First-principles data

formula  symmetry  functional  result
rubidium hydrosulfide (RbHS)  #62  r2SCAN meta-GGA  volume of the conventional unit cell (12 atoms) 318.5 Å³; volume per atom 26.54 Å³
ScTl3C3  P63/mmc  PET-OMat-S (machine-learned potential)  cell volume V 244.0 Å³; number of atoms in the cell 14
C3 Si1  #12  r2SCAN meta-GGA  cell volume V 265.6 Å³; number of formula units Z 4
Ce1 Ni1 Np1 O6  #163  r2SCAN+U  volume of the conventional unit cell (Z = 2) 241.0 Å³; volume per atom 13.39 Å³
Ga1 Nb1 Pd1  #194  rSCAN  cell volume V 93.61 Å³; number of atoms in the cell 6; volume per atom 15.60 Å³
NiWF6  R-3  WC  unit-cell volume (hexagonal axes) 311.9 Å³; number of formula units Z 3
Ga1 Mn1 Pd1  #194  r2SCAN meta-GGA  volume of the conventional unit cell (Z = 4) 181.1 Å³
Al1 Hf5 Zn4  #123  r2SCAN+SOC  cell volume V 177.9 Å³; number of formula units Z 1
Hf2 Pd1 W1  #65  r2SCAN meta-GGA  cell volume V (8 atoms) 145.2 Å³
Mg2 Pb2 Se2 Sn1 Te3  #44  r2SCAN meta-GGA  unit cell volume 580.5 Å³; number of formula units Z 2; volume per atom 29.02 Å³
Ge1 Rh1 Sc1  #62  r2SCAN+rVV10  cell volume (Z = 4) 197.9 Å³
Fe2 Ni5 Pd1  #139  GGA-PBEsol  volume of the conventional unit cell (16 atoms) 179.9 Å³
ordered GaSb₀.₅As₀.₅  #8  PET-OMAD-S (machine-learned potential)  unit cell volume (24 atoms) 619.6 Å³
yttrium pyrosilicate (Y₂Si₂O₇)  #11  GGA-PBEsol  volume of the conventional unit cell (22 atoms) 280.1 Å³
KTaO3  Pm-3m  PET-OMat-S (machine-learned potential)  unit cell volume 65.29 Å³; number of formula units Z 1
Cu5 Ta1  #123  r2SCAN meta-GGA  unit cell volume (6 atoms) 75.60 Å³
Ag2InAlSSe3  P1  PET-OMAD-S (machine-learned potential)  cell volume 197.6 Å³; number of formula units Z 1
Ag1 Se1 Tl1  #129  GGA-PBEsol  cell volume 145.8 Å³; number of atoms in the cell 6
Cd4 Se1 Te7 Zn4  #156  GGA-PBEsol  volume of the unit cell (16 atoms) 483.9 Å³
rock salt lead selenide  #225  GGA-PBEsol  volume of the unit cell 227.6 Å³; number of formula units Z 4; volume per atom 28.45 Å³
C1 N4 Zr5  #87  GGA-PBE  volume of the unit cell (20 atoms) 246.2 Å³
Ga1 N2 Sc1  #166  GGA-PBEsol  volume of the conventional unit cell (hexagonal axes) 123.3 Å³; number of formula units Z 3
orthorhombic lanthanum indate  -  HSE06 hybrid DFT  unit cell volume (Z = 4) 280.3 Å³
Ba1 La1 N3 Nb2 O3  #26  HSE06 hybrid DFT  conventional cell volume (20 atoms) 273.6 Å³